Simulation summary

Within HISS, tetragonal CaCo2AsP (space group I4mm, no. 107) is found to have a unit cell volume of 148.0 Å³, a number of atoms in the cell of 10 and a volume per atom of 14.80 Å³. SrSbSe2I (space group Pnma) was studied in r2SCAN, where its unit cell volume (20 atoms) equals 652.6 Å³. monoclinic SiO2 (space group C2/c, no. 15) was studied in non-SCC DFTB (tight binding), where its unit cell volume (Z = 8) equals 333.6 Å³ and its volume per atom equals 13.90 Å³. Within HSE06, Na4SnPb3Br12 (space group I4/m) is found to have a volume of the conventional unit cell (40 atoms) of 1487 Å³. trigonal Cs2LaLuS4 (space group P-3m1, no. 164) was studied in r2SCAN+rVV10, where its unit cell volume (Z = 1) equals 237.8 Å³. ZnGaAlS2O2 (space group C2) was studied in B1WC, where its unit-cell volume equals 225.2 Å³ and its number of formula units Z equals 2. Within PBEsol, tetragonal SrCaMn2O6 (space group P4/mmm, no. 123) (remark: not the ground state) is found to have a unit-cell volume of 105.8 Å³ and a number of formula units Z of 1. tetragonal RhNi2Sn (space group P4/mmm, no. 123) was studied in MACE-MPA-0 (machine-learned potential), where its conventional cell volume (Z = 1) equals 55.27 Å³.